crystal; symmetry; functional; result
RbPrO2; R-3m; r²SCAN; "unit cell volume (hexagonal axes) 231.4 Å³; number of formula units Z 3; volume per atom 19.28 Å³"
AgMnBr4; P21/c; r2SCAN+rVV10; "conventional cell volume (12 atoms) 319.0 Å³; volume per atom 26.58 Å³"